Computed values

When F6NaTa in P4_2/mcm is calculated with PET-MAD-S 1.6 (machine-learned potential), the unit cell volume is 218.4 Å³ and the number of atoms in the cell is 16.